Calculated properties

[DD-RSH-CAM] β-Ga2O3 (C2/m), Pt on Ga's site, site 4i at 0.34 0 0.19 (remark: further charges may be stable): emission bandwidth at room temperature for hole capture by a center of charge 0 = 0.82 eV
[r2SCAN with HSE06 band edges] Sr2MgH6 (P-3m1), Mg on Sr's site: emission bandwidth at room temperature for hole capture by a center of charge -1 = 0.76 eV
[HSE06] 4H-CSi, Cd substituting for C, Wyckoff position 2b at (1/3, 2/3, 0.44) (remark: further charges may be stable): free-to-bound emission linewidth at room temperature (electron capture in charge state +2) = 0.34 eV
[r2SCAN with HSE06 band edges] Mg5(BO3)3F (Pnma), S on F's site (remark: further charges may be stable): free-to-bound emission linewidth at room temperature (electron capture in charge state 0) = 0.80 eV
[r2SCAN with HSE06 band edges] ordered Hf0.75Zr0.25O2 (#2), Cl substituting for O, 2i site at (0.43, 0.35, 0.83) (remark: further charges may be stable): emission bandwidth at room temperature for hole capture by a center of charge 0 = 0.60 eV
[r2SCAN with HSE06 band edges] Sr2InNbO6 (P21/c), O vacancy, site 4e at 0.26 0.73 0.46: emission bandwidth at room temperature for hole capture by a center of charge +1 = 0.65 eV
[r2SCAN+rVV10 with HSE06 band edges] O9Se2V2 (#14), Ti substituting for vanadium, Wyckoff 4e, x = 0.39, y = 0.13, z = 0.63: free-to-bound emission linewidth at room temperature (electron capture in charge state 0) = 0.63 eV
[r2SCAN with HSE06 band edges] HfLi2O3 (#15), C substituting for O, 8f (0.23, 0.42, 0.51) (remark: further charges may be stable): free-to-bound emission linewidth at room temperature (electron capture in charge state +4) = 0.92 eV
[r2SCAN with HSE06 band edges] Al2Ca2O5 (#69), F substituting for O, 8f (0.25, 0.25, 0.25) (remark: further charges may be stable): emission bandwidth at room temperature for hole capture by a center of charge -1 = 0.79 eV
[r2SCAN with HSE06 band edges] IrPTe (Pbca), O on P's site: emission bandwidth at room temperature for hole capture by a center of charge 0 = 0.23 eV
[r2SCAN with HSE06 band edges] AsMg2N3 (#36), O substituting for N, Wyckoff position 8b at (0.15, 0.19, 0.41): emission bandwidth at room temperature for hole capture by a center of charge -1 = 0.64 eV
[r2SCAN with HSE06 band edges] α-ZnP2O6 (C2/c), Zn vacancy: free-to-bound emission linewidth at room temperature (electron capture in charge state -1) = 0.96 eV